DFT results

At the DFT-HSE06 level, NaCl-type BaO shows a computed band gap of 3.32 eV. Experiment gives it a band gap of 3.8 eV (cubic, 300 K). According to DFT-HSE06, GaAl₂SnSe₆ (C2/c, #15) has a computed band gap of 0.46 eV. According to r²SCAN+rVV10, BaZnSe2 (Pmc21) has a computed band gap of 1.51 eV. According to DFT-HSE06, GdCl₃·6H₂O (P2/c, #13) has a computed band gap of 7.00 eV.